Simulation summary

compound	symmetry	system	experiment	method	remark	result
CoFeSi2	#4	-	-	r2SCAN meta-GGA	-	fraction of the positive contribution to thermal expansion canceled by modes with negative Grüneisen parameters at 300 K (r2SCAN) 0.00 %; fully quasi-harmonic mean linear thermal expansivity at T = 300 K computed with r2SCAN 9.2 ppm/K
BiNaSeS	#160	-	-	HSE06 hybrid DFT	-	computed electronic band gap 1.93 eV
Cu2ZnSi0.625Sn0.375S4	#31	randomly mixed alloy	-	HSE06 hybrid DFT	-	bandgap calculated with spin–orbit coupling (SOC) 1.90 eV; computed band-gap bowing 0.96 eV
Sc3CoC4	Immm	-	-	r2SCAN meta-GGA	-	rms displacement of Sc along the a axis at 298 K 0.059 Å; rms displacement u_rms of Sc along [010] at T = 298 K 0.058 Å; rms displacement of Sc along c at 298 K 0.058 Å; rms displacement of Co along the a axis at 298 K 0.066 Å; rms displacement u_rms of Co along [010] at T = 298 K 0.054 Å; rms displacement of Co along c at 298 K 0.053 Å
glassy Se0.39Si0.32Ge0.29	-	-	-	r2SCAN+rVV10	a learned potential made the glass	mass per unit volume 4.04 g cm⁻³
BiTl5S4	#12	-	-	r2SCAN shifted to the HSE06 gap+SOC	-	long-wavelength refractive index 3.63; electronic part of the relative permittivity (ε_el) 13.2; refractive index at 589 nm 4.47; long-wavelength birefringence 0.030; birefringence (λ = 589 nm) 0.377; absorption threshold for vertical transitions at α = 1 μm⁻¹ 0.97 eV
B20 nickel monosilicide	-	Cd-on-Ni substitution, 1/16 substitution	-	HSE06 hybrid DFT	doubtful: the average over energy may be far from the value at the Fermi level itself, and can even change the other way	density of states N(E) averaged over approximately E_F ± 0.4 eV 0.302 states/eV per atom
scandium(III) telluride (Sc2Te3)	#70	hole transport	-	r2SCAN+SOC	The undoped crystal's own electrons and holes change the coefficient by 10 μV/K or more up to 10¹⁹ per cm³ at 300 K, up to 10²⁰ at 600 K and up to 10²⁰ at 900 K, and the second set's often at heavier doping and lower temperature too. Those values, of which some even have their sign reversed, hang on the overlap, and on giving electrons and holes the same relaxation time. r2SCAN can close a real gap. HSE06 gives these bands a gap of 0.26 eV	thermoelectric power at 600 K and a carrier density of 1e+18 cm⁻³ -14 μV/K; thermoelectric power at 600 K and a carrier density of 1e+20 cm⁻³ 82 μV/K
PbVO5SeF	#61	structure relaxed at the r²SCAN level	PbVO5SeF (orthorhombic): band gap 2.69 eV	HISS	-	computed electronic band gap 4.55 eV
V2RuRh	C2/m	99Ru Mössbauer spectrum	-	r2SCAN meta-GGA	-	isomer shift (IS) at the Ru site relative to Ru metal 0.08 mm/s; e²qQ for Ru -0.13 mm/s; ruthenium electric field gradient (V_zz) -1.71 ×10²¹ V/m²; η of the EFG at Ru 0.17
BaSr2ONF	Pnma	-	-	HSE06 hybrid DFT	-	computed minimum direct energy gap 2.57 eV; bandgap calculated with spin–orbit coupling (SOC) 2.56 eV; theoretical density 5.15 g cm⁻³; decomposition energy (negative if stable) 36 meV atom⁻¹
MgTiO3(10−14) (ilmenite type)/Re(0001) interface	-	-	-	r2SCAN+rVV10 with HSE06 band edges	-	φ_Bn 1.11 eV
Al2GaZnBa	#107	-	-	r2SCAN meta-GGA	-	N_5d(E_F) of Ba in states/(eV·Ba atom) 0.49; N_3d(E_F) of Zn in states/(eV·Zn atom) 0.014; N_4s(E_F) of Ga in states/(eV·Ga atom) 0.013; N_4p(E_F) of Ga in states/(eV·Ga atom) 0.38; N_3p(E_F) of Al in states/(eV·Al atom) 0.33
strontium zinc oxide (SrZnO2)	#62	-	-	r2SCAN meta-GGA	-	percentage change in lattice constant a for a volume change of 1% 0.42; percent change in lattice parameter b per 1% change in volume 0.27; Δc/c_0 in percent at a ΔV/V_0 of 1% 0.31
AlLiK2P2	#72	Co-on-Li substitution	-	r2SCAN with HSE06 band edges	further charges may be stable	number of unpaired electrons per defect of charge +1 3; number of unpaired electrons per defect of charge 0 2; number of unpaired electrons per defect of charge -1 1
K5Cu3O4	P21	-	-	r2SCAN+U	-	theoretical density 3.05 g cm⁻³; decomposition energy (negative if stable) 19 meV atom⁻¹